| compound | space group | method | result |
|---|---|---|---|
| Hf3Sn2 | P4/mbm | r²SCAN | volume of the conventional unit cell 220.1 Å³; number of formula units Z 2 |
| B2AlP2As | P3m1, #156 | MS2 | volume of the conventional unit cell (Z = 1) 90.49 Å³ |